First-principles data

Compound  Symmetry  Case  Method  Mean distance from Nb to its 7 nearest neighbours [Å]  Mean distance from Ta to its 7 nearest neighbours [Å]
NbTaB3  C2/m, no. 12  2/2 SL  r2SCAN  2.422  2.420